Computed values

Task: estimate the r2SCAN+U result for the nickel vanadium oxide Ni4VO5 (#87).
Answer: unit cell volume (20 atoms) 188.0 Å³

Task: estimate the GGA-PBEsol result for FeCdGe2As4 (#82).
Answer: unit cell volume (Z = 2) 369.7 Å³

Task: estimate the r²SCAN result for magnesium hexafluorosilicate (MgSiF6) (#149).
Answer: unit cell volume (8 atoms) 81.84 Å³ and volume per atom 10.23 Å³

Task: estimate the GGA-PBEsol result for intermetallic TiAgIr2 (#123).
Answer: unit cell volume 58.52 Å³ and number of atoms in the cell 4